{"compound": "AsCdNSi", "space_group": "I2₁2₁2₁", "method": "HISS", "remark": "doubtful: it includes the strain energy of another functional's geometry", "mixing energy relative to CdSiAs₂ and CdSiN₂ in the I4̄2d structure [meV/atom]": 218.7}